Formula	Symmetry	Theory	Mass density [g/cc]	E_hull (compound itself excluded from the hull) [meV per atom]
WMo2O8	C2/m, no. 12	r²SCAN+U+rVV10	5.65	147